Task: estimate the DFT (r2SCAN) result for NiSnTm (Pnma).
Answer: colour CIELAB (L*) 73, colour CIELAB (a*) 5, colour CIELAB (b*) 3 and colour CIELAB (C*) 5

Q: What does DFT (r2SCAN) give for CuGa₂Ni₃ (P-3m1)?
A: The reflectance (450 nm) is 40 %, the reflectance (550 nm) is 51 %, the reflectance (633 nm) is 56 % and the reflectance (650 nm) is 56 %.

Q: What does DFT (r2SCAN) give for Ta2Ni3Zn (P63/mmc)?
A: The states at the Fermi level is 0.77 per eV per atom.

Task: estimate the r2SCAN with HSE06 band edges result for interstitial F in NH4CsF2 (Pnma).
Answer: zero phonon line (electron capture at charge 0) 4.87 eV, relaxation energy (electron capture at charge 0) 2.64 eV, emission peak if radiative (electron capture at charge 0) 2.23 eV and emission width at 300 K (electron capture at charge 0) 1.41 eV

Q: What does r2SCAN+SOC give for GaY₃Zn₂ (P4/mmm)?
A: The computed band gap is 0.0 eV.

Task: estimate the r2SCAN+rVV10 result for cubic ZnTe(100)/tetragonal Cu₂HgSiTe₄(001).
Answer: work of separation 0.908 J/m², shortest distance across 2.55 Å and interface dipole 0.649 eV

Q: What does r2SCAN+rVV10 give for B₃CeH₃₀N₆ (P2₁2₁2)?
A: The energy of formation is -0.4 eV/atom.

Task: estimate the r2SCAN+U result for B₂CoGaO₆ (R-3).
Answer: bulk modulus 227 GPa

Task: estimate the DFT (r2SCAN) result for ScSe (P-6m2).
Answer: unscreened plasma energy of free electrons 2.31 eV, least unscreened plasma energy over polarisations 2.23 eV, lowest plasmon 9.16 eV, interband onset 0.59 eV, sunlight absorbed by an opaque piece 66 % and daylight through a 10 nm film 47 %

Task: estimate the DFT (r2SCAN) result for Hf2CuGe (P21/m).
Answer: volume 18 Å³/atom

Task: estimate the DFT (r2SCAN) result for Ir₃ScTi₂ (P4/mmm).
Answer: interband ε2 (3 eV) 22 and interband ε2 (5 eV) 13

Task: estimate the r2SCAN+rVV10 with HSE06 band edges result for 1L-SnO/1L-MoTe₂ (remark: this method failed a lab check: barrier for holes).
Answer: hole barrier from the lower sheet into the upper 1.07 eV

Q: What does r2SCAN+rVV10 give for Cl₆KNaNb (P-31c)?
A: The electrons per atom (filled shells, K 3p) is 6.0, the band centre from the valence band top (filled shells, K 3p) is -13.50 eV, the electrons per atom (filled shells, Nb 4d) is 3.5, the electrons per atom (filled shells, Cl 3p) is 5.5 and the band centre from the valence band top (filled shells, Cl 3p) is -3.79 eV.

Q: What does DFT (r2SCAN) give for Ca₂GeO₄ (Fddd)?
A: The elastic constant (C44) is 21.3 GPa, the elastic constant (C55) is 47.5 GPa and the elastic constant (C66) is 41.6 GPa.

Q: What does DFT (r2SCAN) give for a neutral vacant titanium site (Va_Ti) in HfGa2-type Al₂Ti (Ti-rich)?
A: The unrelaxed formation energy is 2.39 eV and the change of net moment is 0.0 μB.

Task: estimate the DFT (r2SCAN) result for WIr2Zn (P4/mmm).
Answer: states at the Fermi level per eV per atom of its element (W 5d) 0.59, states at the Fermi level per eV per atom of its element (Ir 5d) 0.42 and states at the Fermi level per eV per atom of its element (Zn 3d) 0.016